Simulation summary

With r2SCAN+rVV10, we obtain for the (112) surface of CdIn2Se4 (space group P-42m) an E_surf of 0.61 J/m2.
Calculations on monoclinic Pb3(PO4)2 with r2SCAN+rVV10 yield an electron effective mass at 21° from [10−1] of 0.54 mₑ, an electron m* (∥ b) of 1.1 mₑ and a me* along [101] of 1.7 mₑ.
With r²SCAN, we obtain for Sc6NiRu2 (space group Fmmm) a shortest Sc–Ru distance of 2.73 Å and a shortest Sc–Ni distance of 2.74 Å.
Calculations on SrPbCuO2F2 (space group Cmcm) with SevenNet-l3i5 (machine-learned potential) yield a VRH shear modulus G of 34.65 GPa, a Hill Young's modulus EH of 92.22 GPa, a maximum phonon frequency at Γ (simulation cell) of 396.8 1/cm, a ΔE_mix vs. I4/mmm Sr2CuO2F2 and I4/mmm Pb2CuO2F2 of -9.818 meV/atom, a Hill-averaged Poisson ratio of 0.331 and a vL (polycrystal) of 4.522 km/s.